Calculated properties

DFT-r2SCAN predicts that ilmenite SnTiO3 has a hole effective mass in the lightest direction of 0.51 m0, a largest principal effective mass of holes of 0.55 m0, a DOS effective mass md* for holes of 0.51 m0, an energy separation to the next band at the valence band maximum of 2.32 eV, a smallest separation ΔE_min to the next band for near-edge hole states of 2.20 eV and a splitting between the spin-up and spin-down valence band maxima of 0.00 eV.

DFT-r2SCAN gives CoRh2Al8 in Immm an intensity reflection coefficient at 450 nm of 50 %, an intensity reflection coefficient at 550 nm of 46 %, an intensity reflection coefficient at 633 nm of 47 % and an intensity reflection coefficient at 650 nm of 47 %.

DFT-r2SCAN predicts that Sr2Nb2O7 in C2/m has a formation enthalpy of -3.1 eV per atom.

DFT-r2SCAN gives ScCmO4 in P4/mmm a ρλ along the worst axis of 25.2 ×10⁻¹⁶ Ω m² and a spin polarisation of the current of 100 %.

r²SCAN+rVV10 predicts that F-43m GaSb(110) on P21/m HfSe3(001) has an interfacial work of separation of 0.217 J/m2, a shortest interatomic distance across the interface of 3.56 Å and an interface dipole (ID) of 0.00562 eV.

DFT-r2SCAN gives niobium vanadium antimonide (Nb3V8Sb) in P3m1 an ε2 at 0.5 eV excluding the intraband (Drude) term of 103, an ε2 at 0.75 eV excluding the intraband (Drude) term of 62, an ε2 at 1 eV excluding the intraband (Drude) term of 55, an ε2 at 1.25 eV excluding the intraband (Drude) term of 47, an ε2 at 1.5 eV excluding the intraband (Drude) term of 38 and an ε2 at 2 eV excluding the intraband (Drude) term of 32.

DFT-r2SCAN gives ytterbium manganese arsenide (YbMn2As2) in P-3m1 a mean Bader basin volume V_Bader of Yb of 16.5 Å3, a mean Bader basin volume V_Bader of Mn of 14.5 Å3 and a mean Bader basin volume V_Bader of As of 29.0 Å3.

DFT-r2SCAN gives Ag2Ga3Al intermetallic in C2/m an optical absorption per unit volume of a small spherical particle in water between 400 and 700 nm of 7.7 μm²/μm³ and an optical absorption per unit volume of a small spherical particle in water between 700 and 1350 nm of 2.2 μm²/μm³.

DFT-r2SCAN gives praseodymium nickel silicide (PrNi2Si2) in I4/mmm a shear modulus G of 74 GPa and a Young's modulus of elasticity of 187 GPa.

DFT-PBEsol predicts that Cd4S3Se in Cm has a V/N of 26 Å^3/atom.

r²SCAN+rVV10 predicts that C16H12F2N2O in P-1 has a mh* along [01−1] of 4.3 m0 and a hole effective mass along the a axis of 15 m0.

PBEsol+DMFT predicts that iron tin tantalum oxide (FeSn2TaO8) in Immm (remark: not the ground state) has a largest screened d-shell local moment in the paramagnetic phase of 4.723 μB and a max. instantaneous d moment of 4.749 μB.